Calculations on hexagonal CaYSi4 (P6/mmm, no. 191) with PBEsol yield a total magnetic moment of 0.00 μB/formula unit. Calculations on orthorhombic MgRuSn (Cmcm, no. 63) with r²SCAN yield a total magnetic moment of 0.00 μB/formula unit. Calculations on hexagonal UCuGa (P63/mmc, no. 194) with r²SCAN (remark: other calculations of this phase find no net moment) yield a total magnetic moment of 2.79 μB/formula unit. Calculations on rhombohedral K6Sr2Ti3Ru4TeO24 (R-3m, no. 166) with r²SCAN yield a total magnetic moment of 0.17 μB/formula unit. Calculations on AgFeCrF7 (Cmc21) with r2SCAN+rVV10 yield a total magnetic moment of 0.00 μB/formula unit. Calculations on monoclinic ThNiGe3 (P2/m, no. 10) with r²SCAN yield a total magnetic moment of 0.00 μB/formula unit. With HSE06, we obtain for tetragonal Cu2CdO2 (P41212, no. 92) a total magnetic moment of 0.00 μB/formula unit. With r2SCAN+rVV10, we obtain for orthorhombic CsMgAlS3 (C2221, no. 20) a total magnetic moment of 0.00 μB/formula unit. Calculations on zinc blende magnesium selenide with r2SCAN+rVV10 yield a total magnetic moment of 0.00 μB/formula unit. With SCAN, we obtain for L12 Zr3Al a total magnetic moment of 0.00 μB/formula unit. Calculations on tetragonal CuIn2PS2 (I-4m2, no. 119) with r²SCAN yield a total magnetic moment of 0.00 μB/formula unit. With r²SCAN, we obtain for FeCo (Amm2) a total magnetic moment of 4.69 μB/formula unit. Calculations on cubic Rb4NaPu3O12 (Im-3m, no. 229) with r²SCAN yield a total magnetic moment of 3.0 μB/formula unit. With PBEsol, we obtain for RbNi2Si2 (I4/mmm) a total magnetic moment of 0.00 μB/formula unit. With r²SCAN, we obtain for tetragonal FeCu4Al5 (P4/mmm, no. 123) a total magnetic moment of 0.00 μB/formula unit. Calculations on 16H polytype of cadmium iodide (P63mc, no. 186) with r2SCAN+rVV10 yield a total magnetic moment of 0.00 μB/formula unit. Calculations on orthorhombic Ti3Co4Al (Fmmm, no. 69) with r²SCAN (remark: another spin order may be lower) yield a total magnetic moment of 3.00 μB/formula unit. With r²SCAN, we obtain for monoclinic NiPdSn2 (P21/m, no. 11) a total magnetic moment of 0.00 μB/formula unit. With r2SCAN+rVV10, we obtain for orthorhombic ScNiAg3Bi3 (Amm2, no. 38) a total magnetic moment of 0.00 μB/formula unit. With r²SCAN, we obtain for Ni2AsTe (P-6m2) a total magnetic moment of 0.00 μB/formula unit. With r²SCAN, we obtain for tetragonal Rb3MnH5 (I4/mcm, no. 140) a total magnetic moment of 0.00 μB/formula unit. Calculations on monoclinic AcAlN2 (P21/c, no. 14) with r²SCAN yield a total magnetic moment of 0.00 μB/formula unit. Calculations on tetragonal Ti5Co (P4/mmm, no. 123) with AM05 yield a total magnetic moment of 0.00 μB/formula unit. With LDA (VWN), we obtain for tetragonal Fe2ZrSn2 (I4/mmm, no. 139) (remark: another spin order may be lower) a total magnetic moment of 4.89 μB/formula unit.